Q: What does r²SCAN+rVV10 give for trigonal Rb2PaCl6 [P-3m1]?
A: The saturation magnetic polarisation J_s is 0.043 T.

Task: estimate the DFT (r2SCAN) result for monoclinic Ca8In2Bi [C2/m].
Answer: saturation magnetic polarisation J_s 0.039 T and electron spin polarisation at ε_F 25 %

Q: What does DFT (r2SCAN) give for Ti9Cr4Fe [P63/mmc]?
A: The saturation magnetic polarisation J_s is 0.16 T and the electron spin polarisation at ε_F is -38 %.

Q: What does r²SCAN+rVV10 give for rhombohedral Ba2Ni2Rh [R-3m]?
A: The saturation magnetic polarisation J_s is 0.063 T and the electron spin polarisation at ε_F is -12 %.

Q: What does DFT (r2SCAN) give for RhPt5 [C2/m]?
A: The saturation magnetic polarisation J_s is 0.39 T and the electron spin polarisation at ε_F is -11 %.

Task: estimate the DFT (r2SCAN) result for rhombohedral Ca13Sc6F43 [R3].
Answer: saturation magnetic polarisation J_s 0.016 T

Task: estimate the DFT (r2SCAN) result for orthorhombic SrUS3 [Pnma].
Answer: saturation magnetic polarisation J_s 0.19 T

Q: What does r²SCAN+U+rVV10 give for trigonal KNiIrCl6 [P312]?
A: The saturation magnetic polarisation J_s is 0.10 T.

Q: What does DFT (r2SCAN) give for rhombohedral Ba12MgIn7 [R-3]?
A: The saturation magnetic polarisation J_s is 0.036 T and the electron spin polarisation at ε_F is -44 %.

Q: What does r²SCAN+U give for orthorhombic Ba3Cu3Sc3InO12 [I222]?
A: The saturation magnetic polarisation J_s is 0.12 T.

Q: What does r²SCAN+rVV10 give for AgMnTe2 [P1]?
A: The saturation magnetic polarisation J_s is 0.001 T and the electron spin polarisation at ε_F is 2 %.

Q: What does r²SCAN+U give for monoclinic Co3(PO4)4 [P2_1/c]?
A: The saturation magnetic polarisation J_s is 0.20 T.

Q: What does DFT (r2SCAN) give for cubic Pa3PuO8 [Pm-3m]?
A: The saturation magnetic polarisation J_s is 0.50 T and the electron spin polarisation at ε_F is 92 %.

Q: What does r²SCAN+rVV10 give for Pa2Se4Cl [Ima2]?
A: The saturation magnetic polarisation J_s is 0.059 T and the electron spin polarisation at ε_F is 100 %.

Task: estimate the DFT (r2SCAN) result for orthorhombic Zr4Cu3Au [Pmm2].
Answer: saturation magnetic polarisation J_s 0.013 T and electron spin polarisation at ε_F -4 %

Task: estimate the r²SCAN+rVV10 result for monoclinic Cs5Ti2S6 [C2/c].
Answer: saturation magnetic polarisation J_s 0.024 T

Task: estimate the DFT (r2SCAN) result for tetragonal La5MgAl4 [P4/mmm].
Answer: saturation magnetic polarisation J_s 0.013 T and electron spin polarisation at ε_F 7 %

Q: What does r²SCAN+U give for monoclinic RbNaPu2I8 [P2/m]?
A: The saturation magnetic polarisation J_s is 0.21 T.

Task: estimate the r²SCAN+U result for rhombohedral Cs2Ni3VF12 [R-3m].
Answer: saturation magnetic polarisation J_s 0.13 T

Q: What does r²SCAN+rVV10 give for orthorhombic K2CuCrSe4 [Fddd]?
A: The saturation magnetic polarisation J_s is 0.055 T and the electron spin polarisation at ε_F is 100 %.

Q: What does r²SCAN+U+rVV10 give for Rb3NaMn2Br9 [P-3m1]?
A: The saturation magnetic polarisation J_s is 0.23 T and the electron spin polarisation at ε_F is 100 %.

Q: What does DFT (r2SCAN) give for orthorhombic La3Sc2Ag3 [Immm]?
A: The saturation magnetic polarisation J_s is 0.10 T and the electron spin polarisation at ε_F is -9 %.

Q: What does DFT (r2SCAN) give for orthorhombic Ta6NbFe5 [Immm]?
A: The saturation magnetic polarisation J_s is 0.29 T and the electron spin polarisation at ε_F is 28 %.

Task: estimate the r²SCAN+rVV10 result for rhombohedral K3Ce3ThSe8 [R-3m].
Answer: saturation magnetic polarisation J_s 0.023 T

Task: estimate the r²SCAN+U result for monoclinic Cs3Rb2PuO6 [C2/m].
Answer: saturation magnetic polarisation J_s 0.044 T

Q: What does DFT (r2SCAN) give for monoclinic Ra2CaPaO6 [C2/m]?
A: The saturation magnetic polarisation J_s is 0.067 T and the electron spin polarisation at ε_F is -99 %.

Task: estimate the DFT (r2SCAN) result for orthorhombic Rh2NiSb [Pmmn].
Answer: saturation magnetic polarisation J_s 0.18 T and electron spin polarisation at ε_F -38 %

Task: estimate the DFT (r2SCAN) result for tetragonal Co2VGa [P4/mmm].
Answer: saturation magnetic polarisation J_s 0.53 T and electron spin polarisation at ε_F 81 %
In experiments on Co2VGa (Fm-3m), the saturation moment per atom is 0.49 μB.

Task: estimate the DFT (r2SCAN) result for tetragonal ordered Zr0.5Ti2.5Co2 [P4/mmm].
Answer: saturation magnetic polarisation J_s 0.28 T and electron spin polarisation at ε_F 41 %

Task: estimate the r²SCAN+U+rVV10 result for monoclinic MgMnCl6 [C2].
Answer: saturation magnetic polarisation J_s 0.19 T

Q: What does DFT (r2SCAN) give for Gd3Ni7B2 [P63/mmc]?
A: The saturation magnetic polarisation J_s is 0.53 T and the electron spin polarisation at ε_F is 9 %.
As measured, Gd3Ni7B2 (P63/mmc) has a saturation moment per atom of 1.74 μB (4.2 K, at 7 T).

Q: What does r²SCAN+U give for Fr3MoF6 [Fm-3m]?
A: The saturation magnetic polarisation J_s is 0.15 T.